r2SCAN+rVV10 run on calcium iodide (CaI2) [Pnnm] finished: total magnetization = 0.00 μB per formula unit
PBE run on LaBi2O4Cl [P4/mmm] finished: magnetic moment = 0.00 μB per formula unit
r2SCAN run on Ca7 Hg1 O8 [Fm-3m] finished: magnetic moment = 0.00 μB per formula unit
BEEF-vdW run on Ag2 Br4 Co1 [I-42m] (remark: other calculations of this phase find no net moment) finished: magnetic moment = 3.00 μB/formula unit
WC run on Mn1 O6 Pb1 W1 [P312] (remark: another spin order may be lower) finished: net magnetic moment = 3.00 μB/formula unit
PBE+D3(BJ) run on Sb1 Se4 V1 [P63/mmc] (remark: another spin order may be lower) finished: net moment = 1.05 μB/formula unit
r2SCAN run on N4 Ti3 Zr1 [Cmmm] finished: magnetic moment per formula unit = 0.00 μB
r2SCAN run on Al2 Ge5 Ir2 Os1 [I4/mmm] finished: total magnetic moment = 0.00 μB per formula unit
HSE06 run on potassium ferrate (K2FeO4) [Pnma] (remark: the magnetic order is undecided) finished: total spin moment per formula unit = 0.00 μB
r2SCAN run on Cu1 La1 Sb2 Zn1 [P3m1] finished: magnetic moment = 0.00 μB per formula unit
r2SCAN+U run on La2FeScO6 [R-3] finished: total spin moment = 0.00 μB per formula unit
r2SCAN run on C1 Ca1 Ga1 Sc2 [P4/mmm] finished: magnetic moment = 0.00 μB per formula unit
rVV10 run on S4 Sn1 V1 [C2/m] (remark: another spin order may be lower) finished: total magnetic moment = 0.69 μB/formula unit
mBEEF run on Pt1 Sn1 U1 [P-62m] (remark: other calculations of this phase find no net moment) finished: total magnetization = 2.90 μB per formula unit
r2SCAN run on Fe1 Ga1 Mn1 [I4mm] (remark: doubtful: it relaxed to a cell whose proportions differ from the given one's by over 8%) finished: magnetic moment = 6.36 μB/formula unit
MGGAC run on Cl12 Mo1 Rb2 W1 [R-3m] (remark: another spin order may be lower) finished: total spin moment = 2.00 μB per formula unit